Simulation summary

Q: What does r2SCAN+rVV10 give for ordered CsBr1.5Cl1.5 (space group Pmc2_1)?
A: The crystal density is 3.61 g cm⁻³, the energy relative to competing phases is 20 meV atom⁻¹ and the energy of cohesion is 2.51 eV per atom.

Task: estimate the r2SCAN result for Mn4CoSb4 (space group Pmm2).
Answer: crystal density 7.22 g cm⁻³, energy of cohesion 3.25 eV per atom and electronic DOS g(EF) 0.406 per eV per atom

Task: estimate the r2SCAN+rVV10 result for Rb2ZrS2F2 (space group C2/m).
Answer: crystal density 3.77 g cm⁻³, energy relative to competing phases -40 meV atom⁻¹ and energy of cohesion 4.85 eV per atom

Task: estimate the r2SCAN result for Ag3SCl (space group Pm-3m).
Answer: crystal density 5.78 g cm⁻³, energy relative to competing phases 90 meV atom⁻¹ and energy of cohesion 2.82 eV per atom